MoRh$_2$Al$_3$ (P4/mmm)
functional: r²SCAN
cell volume: 83.01 Å³
number of atoms in the cell: 6

Pb$_2$TiSnO$_6$ (Fm-3m)
functional: GGA-PBE
cell volume (40 atoms): 530.4 Å³
volume per atom: 13.26 Å³

hexagonal Co2Ge (P63/mmc)
functional: r²SCAN
cell volume (6 atoms): 67.01 Å³

BaAl$_2$HfO$_6$ (R-3)
functional: HSE
cell volume (hexagonal axes): 426.4 Å³
number of atoms in the cell: 30

Al$_7$InP$_4$As$_2$Sb$_2$ (Cm)
functional: PET-OMAD-S (machine-learned potential)
cell volume (32 atoms): 756.4 Å³

In$_2$GaAl$_3$Sb$_6$ (P31m)
functional: r²SCAN
cell volume (12 atoms): 373.5 Å³
volume per atom: 31.12 Å³

palladium disulfide (Pbca)
functional: PBE+D3(BJ)
cell volume: 218.6 Å³
number of formula units Z: 4

SrTaNO$_2$ (P4mm)
functional: r²SCAN
cell volume (Z = 1): 67.72 Å³

HgPtO2 (P21/c)
functional: r²SCAN
cell volume: 119.8 Å³
number of formula units Z: 2

Ba2C2Te (C2/m)
functional: HISS
cell volume: 310.5 Å³
number of formula units Z: 2

UCrO4 (P21/c)
functional: GGA-PBEsol
cell volume (12 atoms): 146.0 Å³

Ga$_3$Al$_2$N$_4$P (R3m)
functional: GGA-PBEsol
cell volume (hexagonal axes): 374.1 Å³
number of atoms in the cell: 30

HfSn$_2$S$_5$Se (P3m1)
functional: r2SCAN+D3(BJ)+SOC
cell volume (9 atoms): 209.9 Å³

TaAu6Al (P4/mmm)
functional: r2SCAN+D3(BJ)
cell volume: 136.8 Å³
number of atoms in the cell: 8

ScAg$_2$Ga (Fm-3m)
functional: PET-OMAD-S (machine-learned potential)
cell volume (Z = 4): 273.8 Å³

Zn$_3$MnS$_4$ (P3m1)
functional: r2SCAN+rVV10
cell volume: 158.4 Å³
number of atoms in the cell: 8

copper(II) metaarsenite (P4$_2$/mbc)
functional: GGA-PBE
cell volume: 474.0 Å³
number of atoms in the cell: 28

magnesium oxide (Fm-3m)
functional: revPBE+D3(BJ)
cell volume (8 atoms): 73.87 Å³

Ni$_2$SnBi (Pmmn)
functional: r²SCAN
cell volume: 144.2 Å³
number of formula units Z: 2

UO$_2$(C$_3$H$_{12}$N$_2$)(SO$_4$)$_2$·H$_2$O (P2/c)
functional: r2SCAN+rVV10
cell volume: 611.2 Å³
number of atoms in the cell: 66

SnHfO$_4$ (Pmn2$_1$)
functional: GGA-PBEsol
cell volume (Z = 2): 147.4 Å³
volume per atom: 12.29 Å³

CsLiFe2Se4 (Pma2)
functional: r²SCAN
cell volume: 485.8 Å³
number of formula units Z: 2

CaLa$_4$Y$_{15}$ (P4/mmm)
functional: r²SCAN
cell volume (Z = 1): 699.4 Å³
volume per atom: 34.97 Å³

rhombohedral potassium iodate
functional: r²SCAN
cell volume (hexagonal axes): 268.1 Å³
number of atoms in the cell: 15